According to DFT (PBEsol), monoclinic LiK2Rb2F5 (C2/m) has a lowest optical phonon at the zone centre (negative if imaginary) of -182.1 cm⁻¹, a mean electronic relative permittivity of 2.106 and a long-wavelength refractive index (mean over directions) of 1.451.